Calculated properties

Crystal; Theory; Volume of the unit cell (Z = 2) [Å³]
tetragonal MgH2; PET-MAD-S 1.6 (machine-learned potential); 59.97